Computed values

With r2SCAN+rVV10 shifted to the HSE06 gap, we obtain for K₃NpS₄ [P2/c, #13] a refractive index at 3° from [001] at a wavelength of 589 nm of 1.42, an index of refraction at 589 nm approximately perpendicular to the bc-plane of 2.65 and a refractive index n along [010] at λ = 589 nm of 3.07.
With r2SCAN+U+rVV10 shifted to the HSE06 gap, we obtain for K3Tl3NiBr8 [R-3m] a refractive index at 589 nm (E ⊥ c) of 1.87 and an index of refraction along c at a wavelength of 589 nm of 1.93.
With r2SCAN+U+rVV10 shifted to the HSE06 gap, we obtain for HgInVCl₆ [C2, #5] a refractive index at 23° from [001] at a wavelength of 589 nm of 1.81, an index of refraction at 23° to the a-axis for a wavelength of 589 nm of 1.87 and a n(589 nm) at 5° from the b axis of 1.89.
Calculations on K₄YPu₃O₁₂ [I4/mmm, #139] with r2SCAN shifted to the HSE06 gap yield a refractive index at 589 nm (E ⊥ c) of 2.36 and an index of refraction along c at a wavelength of 589 nm of 2.32.